Simulation summary

1. AlTaCo<sub>2</sub> (P4/mmm): r2SCAN meta-GGA mean Bader charge on cobalt atoms -1.29 e, mean Bader charge on tantalum atoms 1.03 e, mean Bader charge on aluminum atoms 1.56 e
2. Ga<sub>5</sub>Rh<sub>3</sub>Mg<sub>2</sub> (C2/c): r2SCAN meta-GGA mean Bader charge on magnesium atoms 1.60 e, mean Bader charge on rhodium atoms -1.18 e, mean Bader charge on gallium atoms 0.07 e
3. MoZrSi (Pnma): r2SCAN meta-GGA mean Bader charge on zirconium atoms 1.44 e, mean Bader charge on molybdenum atoms -0.16 e, mean Bader charge on silicon atoms -1.28 e
4. ZnFe<sub>14</sub>Ge (Cmmm): r2SCAN meta-GGA mean Bader charge on iron atoms 0.04 e, mean Bader charge on zinc atoms -0.09 e, mean Bader charge on germanium atoms -0.48 e
5. cubic SrRuO3 (Pm-3m): r2SCAN meta-GGA mean Bader charge on strontium atoms 1.64 e, mean Bader charge on ruthenium atoms 1.87 e, mean Bader charge on oxygen atoms -1.17 e
6. CrGeON (P4/mmm): r2SCAN meta-GGA mean Bader charge on chromium atoms 1.46 e, mean Bader charge on germanium atoms 1.42 e, mean Bader charge on oxygen atoms -1.36 e, mean Bader charge on nitrogen atoms -1.52 e
7. AuAgIrLa<sub>2</sub> (P4/nmm): r2SCAN meta-GGA mean Bader charge on lanthanum atoms 1.49 e, mean Bader charge on iridium atoms -1.70 e, mean Bader charge on silver atoms -0.15 e, mean Bader charge on gold atoms -1.13 e
8. ZnY<sub>6</sub>Si<sub>2</sub>S<sub>14</sub> (P3): r2SCAN meta-GGA mean Bader charge on yttrium atoms 2.06 e, mean Bader charge on zinc atoms 0.98 e, mean Bader charge on silicon atoms 2.72 e, mean Bader charge on sulfur atoms -1.34 e
9. CdNi<sub>4</sub>Dy (F-43m): r2SCAN meta-GGA mean Bader charge on dysprosium atoms 1.49 e, mean Bader charge on nickel atoms -0.40 e, mean Bader charge on cadmium atoms 0.09 e
10. C<sub>11</sub>H<sub>17</sub>NO<sub>5</sub> (P2<sub>1</sub>): r2SCAN+rVV10 mean Bader charge on carbon atoms 0.54 e, mean Bader charge on hydrogen atoms 0.06 e, mean Bader charge on oxygen atoms -1.13 e, mean Bader charge on nitrogen atoms -1.32 e
11. Ag<sub>2</sub>PdRhBa<sub>6</sub> (P2<sub>1</sub>/c): r2SCAN meta-GGA mean Bader charge on barium atoms 1.02 e, mean Bader charge on rhodium atoms -1.81 e, mean Bader charge on palladium atoms -1.57 e, mean Bader charge on silver atoms -1.36 e
12. Rh2PdCu9 (P4/mmm): r2SCAN meta-GGA mean Bader charge on rhodium atoms -0.38 e, mean Bader charge on palladium atoms -0.40 e, mean Bader charge on copper atoms 0.13 e
13. VNb<sub>4</sub>Ge<sub>3</sub> (I4/mcm): r2SCAN meta-GGA mean Bader charge on niobium atoms 0.74 e, mean Bader charge on vanadium atoms 0.70 e, mean Bader charge on germanium atoms -1.23 e
14. V2RuC (R-3m): r2SCAN meta-GGA mean Bader charge on vanadium atoms 1.30 e, mean Bader charge on ruthenium atoms -0.87 e, mean Bader charge on carbon atoms -1.72 e
15. CuSmS<sub>2</sub> (P2<sub>1</sub>/c): r2SCAN meta-GGA mean Bader charge on samarium atoms 1.93 e, mean Bader charge on copper atoms 0.45 e, mean Bader charge on sulfur atoms -1.19 e
16. MnCa<sub>2</sub>N<sub>2</sub> (C2/m): r2SCAN meta-GGA mean Bader charge on calcium atoms 1.41 e, mean Bader charge on manganese atoms 0.64 e, mean Bader charge on nitrogen atoms -1.73 e